Computed values

Chevrel phase LiMo6Se8 in R-3
functional: DFT-r2SCAN
interband contribution to ε2 at 3 eV: 12
interband contribution to ε2 at 5 eV: 13

orthorhombic Sr3Pt4In4 in Immm, orthorhombic
functional: DFT-r2SCAN
interband contribution to ε2 at 3 eV: 10
interband contribution to ε2 at 5 eV: 4.1

tetragonal Sr2Rh4IrSn3 in P-4m2, tetragonal
functional: DFT-r2SCAN
interband contribution to ε2 at 0.5 eV: 50
interband contribution to ε2 at 0.75 eV: 45
interband contribution to ε2 at 1 eV: 39
interband contribution to ε2 at 1.25 eV: 29
interband contribution to ε2 at 1.5 eV: 24
interband contribution to ε2 at 2 eV: 16

monoclinic Sc3AsTe2 in C2/m, monoclinic
functional: DFT-r2SCAN
interband contribution to ε2 at 0.5 eV: 19
interband contribution to ε2 at 0.75 eV: 14
interband contribution to ε2 at 1 eV: 13
interband contribution to ε2 at 1.25 eV: 9.6
interband contribution to ε2 at 1.5 eV: 6.9
interband contribution to ε2 at 2 eV: 5.7

Ba2Pd6GaGe in C2/m
functional: DFT-r2SCAN
interband contribution to ε2 at 3 eV: 10
interband contribution to ε2 at 5 eV: 4.4

PrCr2Al20 in Fd-3m
functional: DFT-r2SCAN
interband contribution to ε2 at 3 eV: 20
interband contribution to ε2 at 5 eV: 7.0

trigonal ordered CaNi2Sn0.5Si0.5 in P-3m1, trigonal
functional: DFT-r2SCAN
interband contribution to ε2 at 0.5 eV: 15
interband contribution to ε2 at 0.75 eV: 5.2
interband contribution to ε2 at 1 eV: 6.2
interband contribution to ε2 at 1.25 eV: 10
interband contribution to ε2 at 1.5 eV: 13
interband contribution to ε2 at 2 eV: 9.5

hexagonal SrAg2Ga in P6_3/mmc, hexagonal
functional: DFT-r2SCAN
interband contribution to ε2 at 3 eV: 3.2
interband contribution to ε2 at 5 eV: 3.5

tetragonal Rh2PdIn4 in I4/mmm, tetragonal
functional: DFT-r2SCAN
interband contribution to ε2 at 0.5 eV: 47
interband contribution to ε2 at 0.75 eV: 29
interband contribution to ε2 at 1 eV: 16
interband contribution to ε2 at 1.25 eV: 8.6
interband contribution to ε2 at 1.5 eV: 6.8
interband contribution to ε2 at 2 eV: 8.3

Pt2Zn3 in Fdd2
functional: DFT-r2SCAN
interband contribution to ε2 at 0.5 eV: 60
interband contribution to ε2 at 0.75 eV: 39
interband contribution to ε2 at 1 eV: 34
interband contribution to ε2 at 1.25 eV: 24
interband contribution to ε2 at 1.5 eV: 18
interband contribution to ε2 at 2 eV: 15

rhombohedral Hf2Mn3Ge in R-3m, rhombohedral
functional: DFT-r2SCAN
interband contribution to ε2 at 3 eV: 14
interband contribution to ε2 at 5 eV: 10

tetragonal Y2AgAu4Al3 in P-4m2, tetragonal
functional: DFT-r2SCAN
interband contribution to ε2 at 3 eV: 7.7
interband contribution to ε2 at 5 eV: 7.2

monoclinic Sc3Co2Si4 in C2/m, monoclinic
functional: DFT-r2SCAN
interband contribution to ε2 at 3 eV: 12
interband contribution to ε2 at 5 eV: 9.8

orthorhombic Eu2AuGe3 in Fmmm, orthorhombic
functional: DFT-r2SCAN
interband contribution to ε2 at 3 eV: 11
interband contribution to ε2 at 5 eV: 7.7

tetragonal LaPd8 in I4/mmm, tetragonal
functional: DFT-r2SCAN
interband contribution to ε2 at 0.5 eV: 54
interband contribution to ε2 at 0.75 eV: 52
interband contribution to ε2 at 1 eV: 42
interband contribution to ε2 at 1.25 eV: 33
interband contribution to ε2 at 1.5 eV: 25
interband contribution to ε2 at 2 eV: 18

AuIn4 in Ccce
functional: DFT-r2SCAN
interband contribution to ε2 at 3 eV: 6.2
interband contribution to ε2 at 5 eV: 2.0

monoclinic Zr4PTe4 in C2/m, monoclinic
functional: r2SCAN+rVV10
interband contribution to ε2 at 0.5 eV: 5.2
interband contribution to ε2 at 0.75 eV: 5.8
interband contribution to ε2 at 1 eV: 8.3
interband contribution to ε2 at 1.25 eV: 12
interband contribution to ε2 at 1.5 eV: 15
interband contribution to ε2 at 2 eV: 20

orthorhombic Zr2RhPd in Pmc2_1, orthorhombic
functional: DFT-r2SCAN
interband contribution to ε2 at 3 eV: 16
interband contribution to ε2 at 5 eV: 11

tetragonal Mg2GaBi in P4/mmm, tetragonal
functional: DFT-r2SCAN
interband contribution to ε2 at 0.5 eV: 57
interband contribution to ε2 at 0.75 eV: 44
interband contribution to ε2 at 1 eV: 79
interband contribution to ε2 at 1.25 eV: 28
interband contribution to ε2 at 1.5 eV: 15
interband contribution to ε2 at 2 eV: 17

monoclinic Y6PtS5 in C2/m, monoclinic
functional: DFT-r2SCAN
interband contribution to ε2 at 3 eV: 3.0
interband contribution to ε2 at 5 eV: 4.6

orthorhombic Hf2NiC in Cmcm, orthorhombic
functional: DFT-r2SCAN
interband contribution to ε2 at 3 eV: 14
interband contribution to ε2 at 5 eV: 9.2

monoclinic La2IrGa2 in C2/m, monoclinic
functional: DFT-r2SCAN
interband contribution to ε2 at 3 eV: 11
interband contribution to ε2 at 5 eV: 7.9

monoclinic Hf2Au6In in C2/m, monoclinic
functional: DFT-r2SCAN
interband contribution to ε2 at 0.5 eV: 40
interband contribution to ε2 at 0.75 eV: 35
interband contribution to ε2 at 1 eV: 31
interband contribution to ε2 at 1.25 eV: 30
interband contribution to ε2 at 1.5 eV: 28
interband contribution to ε2 at 2 eV: 22

Co3MnN4 in I-42m
functional: DFT-r2SCAN
interband contribution to ε2 at 3 eV: 14
interband contribution to ε2 at 5 eV: 5.3